Simulation summary

compound & space group & case & functional & remark & result \\
\hline
amorphous O-Ga (40 at.% Ga, balance O) & - & Te_Ga, mean over sites & DFT-HSE06 & this method failed its lab check; a learned potential made the glass & effective correlation energy U (charge +2) -0.92 eV; effective correlation energy U (charge +1) 3.04 eV \\
SrCaMn2O6 & Cmmm & - & DFT-HSE06 & - & sizes of the largest moments within atomic spheres (Mn) 2.53 μB \\